Crystal & Space group & Functional & Total magnetic moment [μB/formula unit] \\
\hline
BaCe$_2$PdS$_5$ & #140 & r2SCAN & 0.00 \\